DFT results

We ran HSE on CsHgTlCl6 (space group P312) (+3% uniaxial strain along [11-20], other dimensions held) and found that its electron effective mass is 0.84 m₀.

When Mg2 Ni1 O4 Zn1 (space group Cmmm) is calculated with HSE (remark: not the ground state), the bulk modulus K is 183 GPa.

We ran r²SCAN+rVV10 on C₅H₁₄N₂O₇Se₂V (space group P2₁) and found that its m(V) is 0.67 Bohr magnetons.

We ran r²SCAN on the (001) surface plane of Dy1 Pt3 Si2 (space group C2/m) and found that its surface formation energy is 1.55 J/m^2.

We ran r²SCAN+rVV10 on C₁₈H₁₄ClNO₂ (space group P2₁) and found that its average volume per atom is 10.0 Å^3/atom.

We ran r²SCAN on CaSn3S4 (space group Cmmm) and found that its C44 is 19.9 GPa, its C55 is 60.0 GPa and its C66 is 20.3 GPa.

When C40 tantalum disilicide is calculated with r²SCAN, the Fermi-level DOS projected onto Ta 5d orbitals (per eV per Ta atom) is 0.65 and the Fermi-level DOS projected onto Si 3p orbitals (per eV per Si atom) is 0.11.

We ran r²SCAN on MgTlBiCl6 (space group P312) (+2.4% biaxial strain in the (11-20) plane) and found that its calculated smallest direct gap is 4.028 eV.